{"formula": "Ta3Ge", "sg": "P42/n", "xc": "r2SCAN", "root mean square atomic displacement (Ta, ∥ c, 298 K) [Å]": 0.060, "root mean square atomic displacement (Ta, ⊥ c, 298 K) [Å]": 0.061, "root mean square atomic displacement (Ge, ∥ c, 298 K) [Å]": 0.061, "root mean square atomic displacement (Ge, ⊥ c, 298 K) [Å]": 0.063}
{"formula": "MnCrTiO6", "sg": "P42nm", "xc": "r2SCAN+U", "calculated direct gap E_g^dir [eV]": 0.30}